Formula & Space group & Method & Maximum phonon energy [meV] \\
\hline
HoRhIn5 & P4/mmm & r²SCAN & 24 \\
GeMoZr & Pnma, No. 62 & r²SCAN & 37 \\
Ni4ZnZr & F-43m, No. 216 & r²SCAN & 48 \\
MoRh2Zn & P4/mmm & r²SCAN & 32 \\
Te3Zr & P2_1/m, No. 11 & PBEsol + spin-orbit coupling & 27 \\
GaHfPd & P-62c, No. 190 & r²SCAN & 29 \\
Au2MgPd & P4/mmm, No. 123 & PBEsol + spin-orbit coupling & 34 \\